Calculated properties

orthorhombic Mn₃WFe₂B₄ (space group Amm2) was studied in DFT-PBEsol, where its unit cell volume equals 180.0 Å³ and its number of atoms in the cell equals 20.
trigonal CaZn₂P₂ (space group P3̄m1) was studied in PET-MAD-S 1.6 (machine-learned potential), where its unit cell volume equals 95.22 Å³, its number of formula units Z equals 1 and its volume per atom equals 19.04 Å³.
Within DFT-HSE06, trigonal MgCdZn₄Te₆ (space group P3m1) is found to have a unit cell volume (Z = 1) of 369.5 Å³.
tetragonal Mn₂CoAl₃ (space group P4/mmm) was studied in DFT (LDA) (remark: doubtful: it relaxed to a cell whose proportions differ from the given one's by over 8%), where its unit cell volume (6 atoms) equals 70.12 Å³.
Within DFT-HSE06, monoclinic BaLa₃Sc₄O₁₁(OH) (space group Pm) is found to have a unit cell volume (21 atoms) of 273.4 Å³.
rhombohedral BaLa₃Fe₄O₁₂ (space group R32) was studied in r2SCAN+U, where its unit cell volume (hexagonal axes, 60 atoms) equals 731.4 Å³ and its volume per atom equals 12.19 Å³.
Within DFT-PBE, Cs2ClBr (space group P4/mmm) is found to have a unit cell volume of 189.6 Å³ and a number of formula units Z of 1.
Within DFT-r2SCAN, MgGe2F6 (space group C2/c) is found to have a unit cell volume (Z = 4) of 701.3 Å³.
Within DFT-PBE, orthorhombic CaCuOTe (space group Pmmm) is found to have a unit cell volume (4 atoms) of 92.61 Å³.
Within DFT-r2SCAN, orthorhombic Sr₄ZnSi₃ (space group Amm2) is found to have a unit cell volume of 460.3 Å³ and a number of atoms in the cell of 16.
Within HSEsol, EuCd2P2 (space group P-3m1) is found to have a unit cell volume (Z = 1) of 113.4 Å³.
Within WC, tetragonal InAl₂P₂As (space group I4̄m2) is found to have a unit cell volume of 273.5 Å³ and a number of formula units Z of 2.
rhombohedral MgHfSe₃ (space group R3̄) was studied in DFT (LDA), where its unit cell volume (hexagonal axes, 30 atoms) equals 689.6 Å³ and its volume per atom equals 22.99 Å³.
Within PET-MAD-S 1.6 (machine-learned potential), cubic HgHF (space group F4̄3m) is found to have a unit cell volume of 160.8 Å³, a number of formula units Z of 4 and a volume per atom of 13.40 Å³.
Ti4Mo3 (space group C2/m) was studied in EAM (force field), where its unit cell volume (Z = 2) equals 234.6 Å³.
Within DFT-r2SCAN, hexagonal ScTiNbB₆ (space group P6̄m2) is found to have a unit cell volume (Z = 1) of 82.44 Å³.